First-principles data

At the DFT (r2SCAN) level, hexagonal ZrAuGa [P6_3/mmc] shows a DOS at EF with SOC of 0.60 per eV per atom.

According to DFT (PBEsol), tetragonal Sc2PdSb3 [P-4m2] (-1.5% (001) biaxial strain) has a volume per atom of 21.7 Å3/atom.

According to r2SCAN shifted to the HSE06 gap + SOC, YbClF [P4/nmm] has a static index of refraction (electronic only) of 1.91, an electronic contribution to the dielectric constant of 3.63, a n at 589 nm of 1.98, a long-wavelength Δn of 0.095, a birefringence at a wavelength of 589 nm of 0.131 and a reciprocal dispersive power of 12.

According to hybrid DFT (HSE06), AgCuZnSnTe4 [I-4] has a computed band gap of 0.44 eV.